{"compound": "rhombohedral Cs3Li3Sb2", "space_group": "R-3m, #166", "system": "temperature: 300", "method": "Boltzmann equation in PET-OMAD, on a structure that the potential relaxed and DFT didn't", "share of the lattice thermal conductivity that is tunnelling between modes at 300 K by the Boltzmann equation in a learned potential [%]": 21, "share of the heat-carrying phonons' scattering that is by four-phonon collisions at 300 K by the Boltzmann equation in a learned potential [%]": 20, "free path beyond which half of the heat is carried at 300 K by the Boltzmann equation in a learned potential [nm]": 2.5}
{"compound": "rhombohedral Ag3BO3", "space_group": "R-3c, #167", "system": "temperature: 300", "method": "Boltzmann equation in PET-MAD, on a structure that the potential relaxed and DFT didn't", "share of the lattice thermal conductivity that is tunnelling between modes at 300 K by the Boltzmann equation in a learned potential [%]": 35, "share of the heat-carrying phonons' scattering that is by four-phonon collisions at 300 K by the Boltzmann equation in a learned potential [%]": 27, "free path beyond which half of the heat is carried at 300 K by the Boltzmann equation in a learned potential [nm]": 2.0}
{"compound": "orthorhombic Bi2CsK", "space_group": "P212121, #19", "system": "temperature: 300", "method": "Boltzmann equation in PET-MAD, on a structure that the potential relaxed and DFT didn't", "share of the lattice thermal conductivity that is tunnelling between modes at 300 K by the Boltzmann equation in a learned potential [%]": 26, "share of the heat-carrying phonons' scattering that is by four-phonon collisions at 300 K by the Boltzmann equation in a learned potential [%]": 16, "free path beyond which half of the heat is carried at 300 K by the Boltzmann equation in a learned potential [nm]": 8.5}
{"compound": "tetragonal BCuSe2", "space_group": "I-42d, #122", "system": "temperature: 300", "method": "Boltzmann equation in PET-MAD, on a structure that the potential relaxed and DFT didn't", "share of the lattice thermal conductivity that is tunnelling between modes at 300 K by the Boltzmann equation in a learned potential [%]": 3, "share of the heat-carrying phonons' scattering that is by four-phonon collisions at 300 K by the Boltzmann equation in a learned potential [%]": 8, "free path beyond which half of the heat is carried at 300 K by the Boltzmann equation in a learned potential [nm]": 82.2}
{"compound": "arsenopyrite-type RuSbTe", "space_group": "P21/c, #14", "system": "temperature: 300", "method": "Boltzmann equation in PET-OMAD, on a structure that the potential relaxed and DFT didn't", "share of the lattice thermal conductivity that is tunnelling between modes at 300 K by the Boltzmann equation in a learned potential [%]": 1, "share of the heat-carrying phonons' scattering that is by four-phonon collisions at 300 K by the Boltzmann equation in a learned potential [%]": 3, "free path beyond which half of the heat is carried at 300 K by the Boltzmann equation in a learned potential [nm]": 81.3}
{"compound": "orthorhombic CdNa3SbTe", "space_group": "Pmc21, #26", "system": "temperature: 300", "method": "Boltzmann equation in PET-MAD, on a structure that the potential relaxed and DFT didn't", "share of the lattice thermal conductivity that is tunnelling between modes at 300 K by the Boltzmann equation in a learned potential [%]": 22, "share of the heat-carrying phonons' scattering that is by four-phonon collisions at 300 K by the Boltzmann equation in a learned potential [%]": 12, "free path beyond which half of the heat is carried at 300 K by the Boltzmann equation in a learned potential [nm]": 7.6}
{"compound": "CsSrBi", "space_group": "P4/nmm", "system": "temperature: 300", "method": "Boltzmann equation in PET-MAD, on a structure that the potential relaxed and DFT didn't", "share of the lattice thermal conductivity that is tunnelling between modes at 300 K by the Boltzmann equation in a learned potential [%]": 3, "share of the heat-carrying phonons' scattering that is by four-phonon collisions at 300 K by the Boltzmann equation in a learned potential [%]": 10, "free path beyond which half of the heat is carried at 300 K by the Boltzmann equation in a learned potential [nm]": 10.4}
{"compound": "orthorhombic O8Pa2U", "space_group": "Cmmm, #65", "system": "temperature: 300", "method": "Boltzmann equation in PET-OMat, on a structure that the potential relaxed and DFT didn't", "share of the lattice thermal conductivity that is tunnelling between modes at 300 K by the Boltzmann equation in a learned potential [%]": 9, "share of the heat-carrying phonons' scattering that is by four-phonon collisions at 300 K by the Boltzmann equation in a learned potential [%]": 9, "free path beyond which half of the heat is carried at 300 K by the Boltzmann equation in a learned potential [nm]": 17.5}
{"compound": "monoclinic Cs3K2P3Th", "space_group": "C2/m, #12", "system": "temperature: 300", "method": "Boltzmann equation in PET-MAD, on a structure that the potential relaxed and DFT didn't", "share of the lattice thermal conductivity that is tunnelling between modes at 300 K by the Boltzmann equation in a learned potential [%]": 29, "share of the heat-carrying phonons' scattering that is by four-phonon collisions at 300 K by the Boltzmann equation in a learned potential [%]": 16, "free path beyond which half of the heat is carried at 300 K by the Boltzmann equation in a learned potential [nm]": 4.4}
{"compound": "PbBeF4", "space_group": "I41/a", "system": "temperature: 300", "method": "Boltzmann equation in PET-MAD, on a structure that the potential relaxed and DFT didn't", "share of the lattice thermal conductivity that is tunnelling between modes at 300 K by the Boltzmann equation in a learned potential [%]": 32, "share of the heat-carrying phonons' scattering that is by four-phonon collisions at 300 K by the Boltzmann equation in a learned potential [%]": 15, "free path beyond which half of the heat is carried at 300 K by the Boltzmann equation in a learned potential [nm]": 2.6}
{"compound": "orthorhombic BiPbS4Sc", "space_group": "Pnma, #62", "system": "temperature: 300", "method": "Boltzmann equation in PET-OMAD, on a structure that the potential relaxed and DFT didn't", "share of the lattice thermal conductivity that is tunnelling between modes at 300 K by the Boltzmann equation in a learned potential [%]": 29, "share of the heat-carrying phonons' scattering that is by four-phonon collisions at 300 K by the Boltzmann equation in a learned potential [%]": 12, "free path beyond which half of the heat is carried at 300 K by the Boltzmann equation in a learned potential [nm]": 6.7}
{"compound": "tetragonal AlP2RbZn", "space_group": "I-4m2, #119", "system": "temperature: 300", "method": "Boltzmann equation in PET-MAD, on a structure that the potential relaxed and DFT didn't", "share of the lattice thermal conductivity that is tunnelling between modes at 300 K by the Boltzmann equation in a learned potential [%]": 2, "share of the heat-carrying phonons' scattering that is by four-phonon collisions at 300 K by the Boltzmann equation in a learned potential [%]": 16, "free path beyond which half of the heat is carried at 300 K by the Boltzmann equation in a learned potential [nm]": 14.7}
{"compound": "layered CoLiO2", "space_group": "R-3m, #166", "system": "temperature: 300", "method": "Boltzmann equation in PET-MAD, on a structure that the potential relaxed and DFT didn't", "share of the lattice thermal conductivity that is tunnelling between modes at 300 K by the Boltzmann equation in a learned potential [%]": 1, "share of the heat-carrying phonons' scattering that is by four-phonon collisions at 300 K by the Boltzmann equation in a learned potential [%]": 15, "free path beyond which half of the heat is carried at 300 K by the Boltzmann equation in a learned potential [nm]": 22.6}
{"compound": "trigonal NaS4ScZn2", "space_group": "P-3m1, #164", "system": "temperature: 300", "method": "Boltzmann equation in PET-MAD, on a structure that the potential relaxed and DFT didn't", "share of the lattice thermal conductivity that is tunnelling between modes at 300 K by the Boltzmann equation in a learned potential [%]": 3, "share of the heat-carrying phonons' scattering that is by four-phonon collisions at 300 K by the Boltzmann equation in a learned potential [%]": 7, "free path beyond which half of the heat is carried at 300 K by the Boltzmann equation in a learned potential [nm]": 21.8}
{"compound": "Na2Ta2TeS3", "space_group": "P3m1", "system": "temperature: 300", "method": "Boltzmann equation in PET-MAD, on a structure that the potential relaxed and DFT didn't", "share of the lattice thermal conductivity that is tunnelling between modes at 300 K by the Boltzmann equation in a learned potential [%]": 1, "share of the heat-carrying phonons' scattering that is by four-phonon collisions at 300 K by the Boltzmann equation in a learned potential [%]": 9, "free path beyond which half of the heat is carried at 300 K by the Boltzmann equation in a learned potential [nm]": 36.7}
{"compound": "Li2Zn3Mo4N8", "space_group": "P-3m1", "system": "temperature: 300", "method": "Boltzmann equation in PET-MAD, on a structure that the potential relaxed and DFT didn't", "share of the lattice thermal conductivity that is tunnelling between modes at 300 K by the Boltzmann equation in a learned potential [%]": 1, "share of the heat-carrying phonons' scattering that is by four-phonon collisions at 300 K by the Boltzmann equation in a learned potential [%]": 9, "free path beyond which half of the heat is carried at 300 K by the Boltzmann equation in a learned potential [nm]": 28.3, "lattice thermal conductivity along a at 300 K by the Boltzmann equation in a learned potential [W/(m K)]": 34.10, "lattice thermal conductivity along b at 300 K by the Boltzmann equation in a learned potential [W/(m K)]": 34.10, "lattice thermal conductivity along c at 300 K by the Boltzmann equation in a learned potential [W/(m K)]": 3.12}
{"compound": "tetragonal FISr", "space_group": "P4/nmm, #129", "system": "temperature: 300", "method": "Boltzmann equation in PET-MAD, on a structure that the potential relaxed and DFT didn't", "share of the lattice thermal conductivity that is tunnelling between modes at 300 K by the Boltzmann equation in a learned potential [%]": 4, "share of the heat-carrying phonons' scattering that is by four-phonon collisions at 300 K by the Boltzmann equation in a learned potential [%]": 7, "free path beyond which half of the heat is carried at 300 K by the Boltzmann equation in a learned potential [nm]": 13.9}
{"compound": "PtSe2", "space_group": "Fd-3m", "system": "temperature: 300", "method": "Boltzmann equation in PET-MAD, on a structure that the potential relaxed and DFT didn't", "share of the lattice thermal conductivity that is tunnelling between modes at 300 K by the Boltzmann equation in a learned potential [%]": 1, "share of the heat-carrying phonons' scattering that is by four-phonon collisions at 300 K by the Boltzmann equation in a learned potential [%]": 12, "free path beyond which half of the heat is carried at 300 K by the Boltzmann equation in a learned potential [nm]": 188.4}
{"compound": "marcasite-type OsSb2", "system": "temperature: 300", "method": "Boltzmann equation in PET-MAD, on a structure that the potential relaxed and DFT didn't", "share of the lattice thermal conductivity that is tunnelling between modes at 300 K by the Boltzmann equation in a learned potential [%]": 0.0, "share of the heat-carrying phonons' scattering that is by four-phonon collisions at 300 K by the Boltzmann equation in a learned potential [%]": 7, "free path beyond which half of the heat is carried at 300 K by the Boltzmann equation in a learned potential [nm]": 70.3}
{"compound": "tetragonal AsBiO4", "space_group": "I41/amd, #141", "system": "temperature: 300", "method": "Boltzmann equation in PET-OMAD, on a structure that the potential relaxed and DFT didn't", "share of the lattice thermal conductivity that is tunnelling between modes at 300 K by the Boltzmann equation in a learned potential [%]": 9, "share of the heat-carrying phonons' scattering that is by four-phonon collisions at 300 K by the Boltzmann equation in a learned potential [%]": 12, "free path beyond which half of the heat is carried at 300 K by the Boltzmann equation in a learned potential [nm]": 16.8}
{"compound": "tetragonal NiP4Si5", "space_group": "I-4, #82", "system": "temperature: 300", "method": "Boltzmann equation in PET-MAD, on a structure that the potential relaxed and DFT didn't", "share of the lattice thermal conductivity that is tunnelling between modes at 300 K by the Boltzmann equation in a learned potential [%]": 0.0, "share of the heat-carrying phonons' scattering that is by four-phonon collisions at 300 K by the Boltzmann equation in a learned potential [%]": 5, "free path beyond which half of the heat is carried at 300 K by the Boltzmann equation in a learned potential [nm]": 154.1}
{"compound": "trigonal Ce2N2Te", "space_group": "P-3m1, #164", "system": "temperature: 300", "method": "Boltzmann equation in PET-OMat, on a structure that the potential relaxed and DFT didn't", "share of the lattice thermal conductivity that is tunnelling between modes at 300 K by the Boltzmann equation in a learned potential [%]": 1, "share of the heat-carrying phonons' scattering that is by four-phonon collisions at 300 K by the Boltzmann equation in a learned potential [%]": 6, "free path beyond which half of the heat is carried at 300 K by the Boltzmann equation in a learned potential [nm]": 36.0}
{"compound": "tetragonal BrClLa2O2", "space_group": "P4mm, #99", "system": "temperature: 300", "method": "Boltzmann equation in PET-MAD, on a structure that the potential relaxed and DFT didn't", "share of the lattice thermal conductivity that is tunnelling between modes at 300 K by the Boltzmann equation in a learned potential [%]": 2, "share of the heat-carrying phonons' scattering that is by four-phonon collisions at 300 K by the Boltzmann equation in a learned potential [%]": 7, "free path beyond which half of the heat is carried at 300 K by the Boltzmann equation in a learned potential [nm]": 18.3}
{"compound": "tetragonal CaF4Pd", "space_group": "I4/mcm, #140", "system": "temperature: 300", "method": "Boltzmann equation in PET-MAD, on a structure that the potential relaxed and DFT didn't", "share of the lattice thermal conductivity that is tunnelling between modes at 300 K by the Boltzmann equation in a learned potential [%]": 7, "share of the heat-carrying phonons' scattering that is by four-phonon collisions at 300 K by the Boltzmann equation in a learned potential [%]": 6, "free path beyond which half of the heat is carried at 300 K by the Boltzmann equation in a learned potential [nm]": 21.9}